Crystal; Space group; Method; Electron mass in the lightest direction [mₑ]; Electron mass in the heaviest direction [mₑ]; Electrons' distance to the next band at their edge [eV]; Electrons' least distance to the next band, among the states near their edge [eV]; Distance from the electrons' edge to the other spin's [eV]; Hole mass in the lightest direction [mₑ]
AlSc2Cu3O6; R-3c; DFT (r2SCAN); 1.57; 3.56; 0.04; 0.00; 0.00; 2.77